First-principles data

Calculations on Fe7Al [I4/mmm] with MEAM (force field) yield a cell volume V (Z = 2) of 190.8 Å³.

With r²SCAN, we obtain for PbNi2F6 [P-31m] a cell volume V (9 atoms) of 126.6 Å³.

Calculations on BaCu(SeO3)2 [C2/c] with r²SCAN+U yield a cell volume V (40 atoms) of 665.6 Å³.

With SevenNet-0 (machine-learned potential), we obtain for Na₂ClF [P4/mmm, No. 123] a cell volume V of 74.84 Å³ and a number of atoms in the cell of 4.

Calculations on Bi₃Ni₂CoO₈ [Pmc2₁, No. 26] with r²SCAN+U yield a cell volume V of 370.2 Å³ and a number of atoms in the cell of 28.

With HSE, we obtain for Na₃SiTe₃ [C2/m, No. 12] a cell volume V (28 atoms) of 867.9 Å³ and a volume per atom of 31.00 Å³.

Calculations on Na2In2S3Se [C2] with r²SCAN+SOC yield a cell volume V of 438.2 Å³ and a number of formula units Z of 2.

With r²SCAN, we obtain for SrH2Te2O8 [C2/c] a cell volume V (52 atoms) of 706.2 Å³ and a volume per atom of 13.58 Å³.

With r²SCAN+rVV10, we obtain for V3NiSb5 [Pm] a cell volume V of 1447 Å³ and a number of formula units Z of 8.

With MS2, we obtain for NaYbS₂ [R3̄m, No. 166] a cell volume V (hexagonal axes) of 261.5 Å³ and a number of atoms in the cell of 12.

Calculations on GaP (gallium phosphide) [P6₃/mmc, No. 194] with GGA-PBE yield a cell volume V (Z = 2) of 69.89 Å³.

Calculations on Mo₃ReS₆Se₂ [Cm, No. 8] with r²SCAN+D3(BJ) yield a cell volume V of 443.3 Å³ and a number of formula units Z of 2.

With optB88-vdW, we obtain for TiIr [Pnma, No. 62] a cell volume V (8 atoms) of 123.1 Å³ and a volume per atom of 15.39 Å³.

Calculations on PbSnSSe [Cm] with r²SCAN yield a cell volume V of 444.1 Å³ and a number of atoms in the cell of 16.

Calculations on Cu₂Ga₃Al₃ [P4̄m2, No. 115] with GGA-PBEsol yield a cell volume V of 120.1 Å³, a number of formula units Z of 1 and a volume per atom of 15.02 Å³.

Calculations on Cu₃O₄ [Fm3̄m, No. 225] with r²SCAN yield a cell volume V (Z = 8) of 700.0 Å³ and a volume per atom of 12.50 Å³.

With r²SCAN, we obtain for CaCoGeH [P4/nmm, No. 129] a cell volume V of 120.1 Å³ and a number of atoms in the cell of 8.

Calculations on CsHfF₃ [Pm3̄m, No. 221] with CHGNet 0.3.0 (machine-learned potential) yield a cell volume V of 90.88 Å³ and a number of atoms in the cell of 5.

With GGA-PBE, we obtain for Y₈MnGa₃ [P6₃mc, No. 186] a cell volume V of 614.9 Å³ and a number of atoms in the cell of 24.

With rev-vdW-DF2, we obtain for tetragonal bismuth oxybromide a cell volume V (Z = 2) of 127.1 Å³.

Calculations on YZr₃Ni₅Sb₅ [P1, No. 1] with r²SCAN yield a cell volume V of 284.6 Å³ and a number of atoms in the cell of 14.

With PET-OMat-S (machine-learned potential), we obtain for C15 GdPt₂ a cell volume V (24 atoms) of 461.1 Å³ and a volume per atom of 19.21 Å³.

Calculations on YSc4AlN6 [P3m1] with MACE-MPA-0 (machine-learned potential) yield a cell volume V of 138.2 Å³ and a number of atoms in the cell of 12.

With GGA-PBE, we obtain for B2 NiMn [Pm3̄m, No. 221] a cell volume V of 24.86 Å³ and a number of atoms in the cell of 2.